Simulation summary

MACE-MPA-0+D3(BJ) (machine-learned potential) gives GaAl2B2As5 [Imm2] a conventional cell volume (Z = 2) of 374.4 Å³ and a volume per atom of 18.72 Å³.
GGA-PBEsol predicts that cubic BiSnCu [F-43m] has a conventional cell volume of 284.4 Å³ and a number of formula units Z of 4.
r²SCAN gives cubic antiperovskite Sr3AsN a conventional cell volume (5 atoms) of 131.5 Å³ and a volume per atom of 26.31 Å³.
HSE gives orthorhombic AgNaO2 [Pmmm] a conventional cell volume (4 atoms) of 53.08 Å³ and a volume per atom of 13.27 Å³.
GGA-PBEsol predicts that monoclinic Co5Si [P2/m] (remark: doubtful: it relaxed to a cell whose proportions differ from the given one's by over 8%) has a conventional cell volume of 61.90 Å³, a number of formula units Z of 1 and a volume per atom of 10.32 Å³.
r²SCAN gives monoclinic Zn2K2O3 [C2/m] a conventional cell volume of 210.4 Å³ and a number of atoms in the cell of 14.
r²SCAN predicts that Li2Ni6RhH9 [P-3m1] has a conventional cell volume of 121.1 Å³ and a number of atoms in the cell of 18.
CHGNet 0.3.0 (machine-learned potential) predicts that BaCoFeAs2 [I-4m2] has a conventional cell volume (Z = 2) of 200.3 Å³.
PET-OMAD-S (machine-learned potential) gives rhombohedral CSi7 [R3] (remark: doubtful: the cells may differ in a second way, such as a distortion that only some of them made, so their differences needn't come from the stated change) a conventional cell volume (hexagonal axes, 24 atoms) of 364.6 Å³.
PET-MAD-S 1.6 (machine-learned potential) predicts that orthorhombic WGeO4 [Pnna] has a conventional cell volume (Z = 4) of 313.9 Å³ and a volume per atom of 13.08 Å³.
PET-OMat-S (machine-learned potential) gives MnCoSi [Pnma] a conventional cell volume (12 atoms) of 143.3 Å³.
r²SCAN predicts that tetragonal Co4La3Si2B2Br [P4/mmm] has a conventional cell volume of 206.0 Å³, a number of atoms in the cell of 12 and a volume per atom of 17.17 Å³.
PBE0 gives rhombohedral KAsF6 [R-3] a conventional cell volume (hexagonal axes, Z = 3) of 361.2 Å³.
LAK gives cubic IrZr3 [Pm-3n] a conventional cell volume of 164.8 Å³, a number of atoms in the cell of 8 and a volume per atom of 20.60 Å³.
GGA-PBEsol predicts that tetragonal NbTi2ZrN4 [P4mm] has a conventional cell volume of 82.42 Å³, a number of formula units Z of 1 and a volume per atom of 10.30 Å³.
GGA-PBEsol gives monoclinic Ga6TeSSe [Cm] a conventional cell volume of 377.0 Å³ and a number of atoms in the cell of 18.
r²SCAN+rVV10 gives rhombohedral SbI3 [R-3c] a conventional cell volume (hexagonal axes) of 961.0 Å³, a number of formula units Z of 6 and a volume per atom of 40.04 Å³.
r²SCAN gives CsRbBa2F6 [P21/m] a conventional cell volume (20 atoms) of 430.0 Å³.
GGA-PBEsol gives tetragonal Mn4Pd3Pt [I4/mmm] a conventional cell volume of 222.8 Å³, a number of formula units Z of 2 and a volume per atom of 13.93 Å³.
r²SCAN predicts that cubic Ga2NiFe [Fm-3m] has a conventional cell volume of 194.7 Å³ and a number of atoms in the cell of 16.
r²SCAN gives tetragonal In2Nb5Ti [I4/mmm] a conventional cell volume of 298.1 Å³ and a number of formula units Z of 2.
r²SCAN+rVV10 gives monoclinic C15H12N2O2S [P2_1] a conventional cell volume (Z = 2) of 634.2 Å³.
r²SCAN+SOC predicts that tetragonal In2Au5Ag [I4/mmm] has a conventional cell volume (16 atoms) of 292.2 Å³ and a volume per atom of 18.27 Å³.
HSEsol predicts that orthorhombic ScLiCs2P2 [Ibam] has a conventional cell volume of 684.5 Å³ and a number of formula units Z of 4.
r²SCAN predicts that Nb3O2 [P4/mmm] has a conventional cell volume (Z = 1) of 72.70 Å³ and a volume per atom of 14.54 Å³.
revPBE gives NbSF2 [P4/mmm] a conventional cell volume of 80.38 Å³ and a number of atoms in the cell of 4.
rVV10 gives trigonal MoWSe3Te [P3m1] a conventional cell volume of 135.5 Å³ and a number of formula units Z of 1.
rev-vdW-DF2 predicts that tetragonal Pb4SSe3 [P4/mmm] has a conventional cell volume of 229.4 Å³ and a number of formula units Z of 1.
mBEEF predicts that K2NaSb [F-43m] has a conventional cell volume (16 atoms) of 534.7 Å³.
r²SCAN predicts that tetragonal ordered PbZr0.5Ti0.5O3 [P4mm] has a conventional cell volume of 137.7 Å³ and a number of atoms in the cell of 10.
r²SCAN+rVV10 predicts that half-Heusler CdLiP [F-43m] has a conventional cell volume (Z = 4) of 223.4 Å³.
PET-OMat-S (machine-learned potential) predicts that chalcopyrite CuAlSe2 [I-42d] has a conventional cell volume of 354.6 Å³, a number of atoms in the cell of 16 and a volume per atom of 22.16 Å³.